First-principles data

When half-Heusler LuPtSb is calculated with r2SCAN (remark: may be too low, without LO-TO splitting), the maximum phonon wavenumber is 175 1/cm.
When infinite-layer SrFeO<sub>2</sub> (300 K) is calculated with r2SCAN+U, the phonon frequency at 50% of cumulative κ<sub>lat</sub> (grain size 100 nm) is 131 1/cm and the phonon frequency at 90% of cumulative κ<sub>lat</sub> (grain size 100 nm) is 339 1/cm.
We ran r2SCAN+rVV10 on the Pd(AsF<sub>6</sub>)<sub>2</sub> (001) surface (P-1) (top layer F, then F, F and As) and found that its on-site magnetic moment μ of the outermost Pd atoms is 1.47 μ_B.
We ran MS1 on Mn<sub>2</sub>BiSb<sub>3</sub> (Fmm2) (cell parameters taken from Ti<sub>2</sub>BiSb<sub>3</sub>) and found that its electronic density of states near the Fermi level (within about 0.2 eV) is 0.548 states/eV per atom, its electron spin polarization in an energy window around E<sub>F</sub> is -23.00 % and its maximum site-projected spin moment is 3.689 μ_B.
When Tb<sub>3</sub>CuGeSe<sub>7</sub> (P6<sub>3</sub>) is calculated with r2SCAN shifted to the HSE06 gap, the static refractive index n(0) is 2.82, the optical dielectric constant is 7.98, the index of refraction at 589 nm is 3.12, the birefringence Δn at long wavelengths is 0.044, the Δn at 589 nm is 0.095 and the threshold energy for direct absorption of 1 per micrometer is 2.38 eV.
We ran r2SCAN on Sr<sub>2</sub>Cu(HSeO<sub>3</sub>)<sub>2</sub>(SeO<sub>3</sub>)<sub>2</sub> (P-1) and found that its E<sub>hull</sub> is 0.0 meV per atom, its E<sub>coh</sub> per atom is 4.13 eV/atom and its D<sub>calc</sub> is 4.15 g/cm^3.
When the Ag<sub>5</sub>SiO<sub>4</sub> (010) surface (Pnnm) (top layer O, then 2 O) is calculated with r2SCAN, the occupied surface-state energy relative to the VBM is 0.13 eV, the energy of the lowest unoccupied surface state below the CBM is 0.15 eV and the direction-averaged surface stress (tensile positive) is 0.9 N/m.
We ran r2SCAN on ScRuSb (P-62m) and found that its volume-normalized absorption cross section of a small nanosphere in water (400–700 nm) is 12 μm²/μm³ and its volume-normalized absorption cross section of a small nanosphere in water (700–1350 nm) is 5.9 μm²/μm³.
We ran PBEsol+Gutzwiller on Hf3TiN4 (R-3m) (bands: pbesol) and found that its DFT+Gutzwiller mass renormalization is 1.03, its electronic specific heat coefficient per formula unit (Gutzwiller approximation) is 6.4 mJ/(mol K²) and its Gutzwiller rms local moment √⟨m_z²⟩ at the most magnetic site is 1.408 μ_B.
When S on W's site in WMoS4 (Cmm2) is calculated with HSE06, the trap level E<sub>t</sub> − E<sub>v</sub> (0/1-) is 0.75 eV, the trap depth E<sub>c</sub> − E<sub>t</sub> (0/1-) is 0.78 eV, the trap level E<sub>t</sub> − E<sub>v</sub> (1-/2-) is 1.40 eV and the trap depth E<sub>c</sub> − E<sub>t</sub> (1-/2-) is 0.13 eV.
When a (100) film of RuAl<sub>8</sub> (thickness ≈ 13 Å, indexed as {110} in the underlying cubic cell, Ti substituted for the outermost Al) is calculated with r2SCAN, the electronic density of states near the Fermi level (within about 0.2 eV) is 0.639 states/eV per atom, the electron spin polarization in an energy window around E<sub>F</sub> is 4.35 % and the maximum site-projected spin moment is 1.107 μ_B.
When PtSe<sub>2</sub>(0001)/AlN(0001)A, fit 2 is calculated with r2SCAN+rVV10, the minimum distance across the interface d<sub>min</sub> is 2.77 angstrom.
We ran r2SCAN+U on RbLiUCl5 (C2/c) and found that its E<sub>hull</sub> is 51 meV per atom and its D<sub>calc</sub> is 3.24 g/cm^3.
When a Ba vacancy (V<sub>Ba</sub>) in Ba<sub>4</sub>La<sub>3</sub>F<sub>17</sub> (P1) (1a site at x = 0.04, y = 0.63, z = 0.79, growth conditions giving the lowest defect formation energy) is calculated with r2SCAN with HSE06 band edges (remark: further charges may be stable), the formation energy at the VBM for charge state -1 is 2.80 eV and the formation energy at the VBM for charge state -2 is 5.41 eV.
When AgSbTeO6 (P-31c) is calculated with r2SCANh, the cell volume per atom is 14 Å³/atom.
When the (21-34) surface of Y6TeO12 (R-3) (ending in Y2O3 over Y2TeO6) is calculated with r2SCAN, the γ<sub>surf</sub> is 1.4 J m-2.